Ba$_3$Fe$_2$ZnO$_9$ (space group P$\bar{3}$m1), point defect $\mathrm{Sr_{Ba}}$ (site 1 of 2), 1 of 6 replaced | DFT-PBEsol (remark: doubtful: two programs disagree under PBEsol) | substitution energy: -0.2 eV
Y$_2$SSe$_2$ (space group Immm) | DFT-HSE06 | calculated smallest direct gap: 2.409 eV